Computed values

r2SCAN+rVV10 predicts that Ni$_{2}$MnSe$_{3}$ (P2$_{1}$/m, #11) has a layer thickness d (between outermost atomic centres) of 3.28 Å, a repeat distance per layer in the bulk of 5.96 Å and a closest interlayer contact distance of 3.54 Å.

r2SCAN+D3(BJ) gives 1T-hafnium(IV) sulfide (P-3m1, #164) a lattice parameter a of 3.630 Å, a unit cell dimension c of 5.878 Å, a density of 6.008 g/cm3, an average nearest-neighbor distance of 2.540 Å and a mean separation ⟨d⟩ between hafnium and its 6 closest neighbors of 2.540 Å. In the lab, it shows a = 3.63, c = 5.86 Å (hexagonal) and a density of 6.03 g/cm³ (hexagonal, theoretical density).

r2SCAN+rVV10 with HSE06 band edges gives the point defect Cl$_{S}$ in Cs$_{2}$Ni$_{3}$S$_{4}$ (P6$_{3}$/mmc, #194) (site 4e at 0 0 0.15) (remark: further charges may be stable) a zero-phonon line (ZPL) for electron capture at q = +1 of 1.33 eV, a structural relaxation energy after a defect of charge +1 captures an electron of 0.37 eV, a mean phonon energy ħω for electron capture at q = +1 of 26 meV, a Huang–Rhys factor S (lower bound, electron capture, q = +1) of 14.6, a classical NMP barrier (e⁻ capture, initial charge state +1) of 0.61 eV and a peak emission energy E$_{em}$ for electron capture at charge +1 (if radiative) of 0.95 eV.

r2SCAN meta-GGA gives MoPb3S6Se2 (C2/m) a mean distance d$_{avg}$ of the 6 nearest atoms from the Pb site of 2.760 Å.

r2SCAN meta-GGA predicts that Sc$_{8}$Fe$_{2}$Au (C2/m, #12) has a Sc–Fe nearest-neighbor distance of 2.66 Å and a Sc–Au nearest-neighbor distance of 2.83 Å.

r2SCAN meta-GGA predicts that Ca$_{2}$AsH (P4/nmm, #129) has an As 4s orbital occupancy per atom of 1.8, an occupied As 4s band center relative to the valence band maximum of -9.59 eV, an As 4p orbital occupancy per atom of 5.0, an occupied As 4p band center relative to the valence band maximum of -1.42 eV, a H 1s orbital occupancy per atom of 1.6 and an occupied H 1s band center relative to the valence band maximum of -4.40 eV.

r2SCAN meta-GGA gives RhCuZnGa (Pmmm) a Cu–Zn nearest-neighbor distance of 2.59 Å and a Rh–Ga nearest-neighbor distance of 2.59 Å.

HSE06@PBE gives the (001) facet of sodium rhenate(VII) (NaReO$_{4}$) (I4$_{1}$/a, #88) (8.7 Å film) a theoretical min. direct gap of 5.230 eV.

r2SCAN meta-GGA predicts that ScAg$_{2}$Ga (P6$_{3}$/mmc, #194) has an incompressibility of 98 GPa.

r2SCAN with HSE06 band edges predicts that O vacancy in CsY(SeO4)2 (P-3m1) (site 2d at 1/3 2/3 0.09, in equilibrium with the phases into which the crystal would decompose) (remark: further charges may be stable; The perfect crystal gains by a distortion that a defect or a carrier set off in another calculation, so it is probably unstable at 0 K, and these numbers are for the undistorted form) has a formation energy in the +2 charge state with the Fermi level at the valence band maximum of -0.94 eV, a formation energy in the +1 charge state with the Fermi level at the valence band maximum of -0.87 eV and a formation energy in the 0 charge state with the Fermi level at the valence band maximum of 0.17 eV.

r2SCAN+rVV10 predicts that Rb$_{3}$Nd$_{2}$TbS$_{6}$ (C2/m, #12) has a splitting of the top two valence bands of 0.00 eV.

r2SCAN with HSE06 band edges predicts that the point defect Pm$_{Bi}$ in AgBi$_{3}$O$_{2}$(PO$_{4}$)$_{2}$ (P1, #1) (site 1a at 0.43 0.19 0.73, in equilibrium with the phases into which the crystal would decompose) (remark: further charges may be stable) has a formation energy in the 0 charge state with the Fermi level at the valence band maximum of 0.30 eV.

vdW-DF3-opt1 gives the neutral point defect Ti$_{Cu}$ in TiMoCu (P4/nmm, #129) (24-atom cell, from the pure elements) (remark: doubtful: it includes the strain energy of another functional's geometry) a defect formation enthalpy ΔH$_{f}$ of 1.09 eV.

r2SCAN+U gives rhombohedral double perovskite lanthanum nickel manganese oxide (at 600 K) a phonon thermal conductivity in the a direction inside one 100 nm grain of 1.4 W m⁻¹ K⁻¹, a lattice thermal conductivity along the b axis within a single 100 nm grain of 1.4 W m⁻¹ K⁻¹ and a κ$_{L}$ along c in a single 100 nm grain of 1.5 W m⁻¹ K⁻¹.

r2SCAN meta-GGA predicts that La$_{2}$Pd$_{3}$AuAl$_{4}$ (P-4m2, #115) has an incompressibility of 103 GPa.

r2SCAN meta-GGA predicts that a neutral F interstitial in Cd6STe5 (P3m1) (36-atom cell, from the pure elements) has a defect formation enthalpy ΔH$_{f}$ of -2.07 eV.